Simulation summary

r2SCAN+rVV10 run on ReMoB₂ (Amm2, No. 38) finished: cell volume = 80.57 Å³, number of atoms in the cell = 8, volume per atom = 10.07 Å³
DFT (r2SCAN) run on YSc3O6 (P21/m) finished: cell volume (Z = 2) = 230.2 Å³
DFT (r2SCAN) run on ordered Mg₀.₄Zn₀.₆S (I4̄m2, No. 119) finished: cell volume = 414.5 Å³, number of atoms in the cell = 20, volume per atom = 20.72 Å³
DFT (r2SCAN) run on Ti2FeSi2 (P4/mbm) finished: cell volume (Z = 2) = 139.9 Å³